Within r²SCAN, Co<sub>2</sub>MoRh<sub>2</sub>Ta<sub>3</sub> (space group Fmm2) is found to have an average DOS within approximately ±0.4 eV of the Fermi level of 0.783 states/eV per atom, a highest Gamma-point phonon wavenumber of the calculated cell of 246.3 cm-1 and an energy relative to the composition-weighted average of Mo<sub>2</sub>RhCo and Ta<sub>2</sub>RhCo in their Pmmm forms of -12.2 meV/atom.
Within r²SCAN+rVV10, amorphous Hf51Al34Si15 oxide (remark: a learned potential made the glass) is found to have a Cahill-Pohl lower limit to the thermal conductivity at 300 K of 1.0 W/mK, a Cahill–Pohl κ<sub>min</sub> in the high-temperature limit of 1.2 W/mK, a speed of sound (longitudinal) of 5.49 km s⁻¹ and a shear sound velocity of 2.88 km s⁻¹.
Within r²SCAN+rVV10, amorphous Sb<sub>26</sub>Se<sub>52</sub>S<sub>22</sub> (at.%) (remark: a learned potential made the glass) is found to have a specific mass of 4.47 g/cm^3.
Within r²SCAN, Ba<sub>2</sub>Cu<sub>2</sub>LaNbO<sub>8</sub> (space group I4/mcm) is found to have a mean atomic volume of 13.6 Å^3/atom.
Hg<sub>2</sub>P<sub>4</sub>PbSn (space group I-4) was studied in vdW-DF-C09, where its heat of formation equals 0.05 eV per atom.
pyrite-type MgTe2 (space group Pa-3) was studied in r²SCAN+rVV10, where its square root of the per-axis mean-square displacement (MSD) of Mg at 0 K equals 0.063 Å and its square root of the per-axis mean-square displacement (MSD) of Te at 0 K equals 0.040 Å.
Within r²SCAN, BaInSnZn (space group R3m) is found to have a volumetric mass density of 5.965 g/cm^3, a nearest-neighbor distance averaged over all atoms of 3.001 Å, a length of lattice vector a of 4.697 Å, a lattice constant c of 19.07 Å and an average nearest-neighbor distance at the 6-coordinate Zn site of 3.087 Å.
Ga3N2P (space group Cmc21) was studied in vdW-DF-C09 (remark: doubtful: it includes the strain energy of another functional's geometry), where its heat of formation equals -0.56 eV per atom.
Li2CuScO4 (space group I-4m2) was studied in r²SCAN, where its splitting between the top valence band and the next same-spin band equals 0.17 eV.
CaO<sub>3</sub>Ti (space group R-3) was studied in r²SCAN, where its bulk elastic modulus equals 151 GPa. In the lab, CaO3Ti (perovskite, Pnma) shows a bulk modulus of 177 GPa (adiabatic).
Within r²SCAN, the Ga–vacancy complex (Ga<sub>Al</sub>–v<sub>O</sub>) in theta-Al<sub>2</sub>O<sub>3</sub> (space group C2/m) is found to have a metastable transition level ε(0/+) measured from the VBM of 1.68 eV.
Within r²SCAN+rVV10, AuSbTl (space group Pna2<sub>1</sub>) is found to have a mean atomic volume of 26.2 Å^3/atom.